First-principles data

tetragonal ZrTi5N6 in P4/mmm by r2SCAN+SOC → volume of the unit cell (Z = 1) 120.1 Å³
argutite (GeO2) by DFT-PBE → volume of the unit cell 58.52 Å³, number of atoms in the cell 6